Calculated properties

Crystal; Symmetry; Functional; Volume of the unit cell (Z = 2) [Å³]
RbFeZrSe3; P2_1/m; r2SCAN+rVV10; 312.0